hexagonal Hf(10-11)/orthorhombic LaOS(201) junction by r²SCAN+rVV10 -> shortest distance across the interface 2.09 Å, interface dipole Δ 1.33 eV
full-Heusler Co2MnAl(100)/rhombohedral Ca2PI(10-14) junction by r²SCAN+rVV10 -> shortest distance across the interface 2.30 Å, interface dipole Δ 1.79 eV